Within r2SCAN, L12 Pd<sub>3</sub>Fe (space group Pm-3m, No. 221) is found to have an E above hull of 2 meV atom⁻¹, a cohesion energy of 4.40 eV/atom, an electronic DOS g(E<sub>F</sub>) of 0.46 per eV per atom, an unenhanced Sommerfeld coefficient γ of 4.32 mJ/(mol K²) and a mass density of 10.83 g/cm³. When it is measured, the Sommerfeld coefficient is 32.68 mJ/(mol K²) (atomically ordered alloy).
Within r2SCAN, V<sub>2</sub>TiHfGe<sub>2</sub> (space group I4mm, No. 107) is found to have an E above hull of 17 meV atom⁻¹, a cohesion energy of 5.34 eV/atom, an electronic DOS g(E<sub>F</sub>) of 0.38 per eV per atom, an unenhanced Sommerfeld coefficient γ of 5.46 mJ/(mol K²), a mass density of 8.24 g/cm³ and a DFT+SOC formation energy of -0.648 eV/atom.
AgLi (space group I4<sub>1</sub>/amd, No. 141) was studied in r2SCAN, where its E above hull equals 17 meV atom⁻¹, its cohesion energy equals 2.38 eV/atom, its electronic DOS g(E<sub>F</sub>) equals 0.32 per eV per atom, its unenhanced Sommerfeld coefficient γ equals 1.50 mJ/(mol K²) and its mass density equals 5.80 g/cm³. In experiments on AgLi (CsCl type, Pm-3m), the density is 5.99 g/cm³.
Within r2SCAN, Ba2Ag4Zn3Sn (space group P-4m2) is found to have an E above hull of 84 meV atom⁻¹, a cohesion energy of 2.56 eV/atom, an electronic DOS g(E<sub>F</sub>) of 0.44 per eV per atom, an unenhanced Sommerfeld coefficient γ of 10.5 mJ/(mol K²), a mass density of 7.03 g/cm³ and a DFT+SOC formation energy of -0.242 eV/atom.
Ag<sub>2</sub>IrMg<sub>3</sub> (space group Cmmm, No. 65) was studied in r2SCAN, where its E above hull equals 14 meV atom⁻¹, its cohesion energy equals 3.26 eV/atom, its electronic DOS g(E<sub>F</sub>) equals 0.32 per eV per atom, its unenhanced Sommerfeld coefficient γ equals 4.50 mJ/(mol K²), its mass density equals 7.93 g/cm³ and its DFT+SOC formation energy equals -0.252 eV/atom.
Within r2SCAN, YLa<sub>2</sub>Ca (space group R3m, No. 160) is found to have an E above hull of 29 meV atom⁻¹, a cohesion energy of 3.49 eV/atom, an electronic DOS g(E<sub>F</sub>) of 1.03 per eV per atom, an unenhanced Sommerfeld coefficient γ of 9.68 mJ/(mol K²) and a mass density of 4.39 g/cm³.
Within r2SCAN+rVV10, La<sub>6</sub>TeSe<sub>2</sub>S<sub>3</sub> (space group C2/m, No. 12) is found to have an E above hull of 14 meV atom⁻¹, a cohesion energy of 5.83 eV/atom, an electronic DOS g(E<sub>F</sub>) of 0.44 per eV per atom, an unenhanced Sommerfeld coefficient γ of 12.4 mJ/(mol K²), a mass density of 6.10 g/cm³ and a DFT+SOC formation energy of -2.285 eV/atom.
Within r2SCAN, ZnV<sub>4</sub> (space group I4/mmm, No. 139) is found to have an E above hull of 17 meV atom⁻¹, a cohesion energy of 4.05 eV/atom, an electronic DOS g(E<sub>F</sub>) of 1.00 per eV per atom, an unenhanced Sommerfeld coefficient γ of 11.75 mJ/(mol K²) and a mass density of 6.51 g/cm³.